{"formula": "monoclinic ZrO2", "sg": "P21/c", "case": "C on O's site next to Ca on Zr's site", "xc": "DFT-r2SCAN", "remark": "C_O(+6) may not be converged", "Eb (isolated defects minus complex) for C_O (q = +6) + Ca_Zr (q = -2) ⇌ (C_O-Ca_Zr) (q = +4) [eV]": 3.04}
{"formula": "alpha-Al2O3", "sg": "R-3c", "case": "nearest-neighbor Va_O–La_Al pair", "xc": "DFT-HSE06", "remark": "a lower state of La_Al–v_O(+3) may be missing", "Eb (isolated defects minus complex) for EF at the VBM [eV]": 1.67}
{"formula": "monoclinic HfO2", "sg": "P21/c", "case": "S on O's site next to Y on Hf's site", "xc": "DFT-HSE06", "remark": "a level of S_O–Y_Hf may be missing", "Eb (isolated defects minus complex) for EF at midgap [eV]": 0.23, "Eb (isolated defects minus complex) for EF at the CBM [eV]": 0.11, "Eb (isolated defects minus complex) for neutral pair from neutral constituents [eV]": 1.65}
{"formula": "β-Ga2O3", "sg": "C2/m", "case": "F on O's site next to a vacancy of O", "xc": "PBE0", "Eb (isolated defects minus complex) for F_O (q = +1) + Va_O (q = +2) ⇌ (F_O-Va_O) (q = +3) [eV]": -0.70, "Eb (isolated defects minus complex) for F_O (q = +1) + Va_O (q = 0) ⇌ (F_O-Va_O) (q = +1) [eV]": 0.33}